DFT results

compound; space group; functional; result
strontium bismuth tantalum oxide (SrBi2Ta2O9); Cmc21, orthorhombic; r²SCAN+rVV10; "absolute value of the nuclear quadrupole coupling constant of bismuth 454 MHz; maximum bismuth nuclear quadrupole resonance (NQR) frequency 74.8 MHz; V_zz at the Ta nucleus 5.50 ×10²¹ V/m²; Ta-site field-gradient asymmetry parameter 0.87; absolute value of the nuclear quadrupole coupling constant of tantalum 421 MHz; maximum tantalum nuclear quadrupole resonance (NQR) frequency 83.0 MHz"
magnesium palladium arsenide (MgPd6As2); C2/m, monoclinic; r2SCAN meta-GGA; "absolute value of the nuclear quadrupole coupling constant of arsenic 27.1 MHz; maximum arsenic nuclear quadrupole resonance (NQR) frequency 14.8 MHz"